First-principles data

Sc6NiRu in No. 139 | r2SCAN meta-GGA | magnon energy bandwidth: 657 meV
TiNi4P2 in No. 136 | r2SCAN meta-GGA | magnon energy bandwidth: 52 meV
Tl2AgMnCl5 in No. 36 | r2SCAN+U+rVV10 | magnon energy bandwidth: 1.6 meV | fastest spin-wave speed: 0.26 km/s | lowest spin-wave speed c_min: 0.16 km/s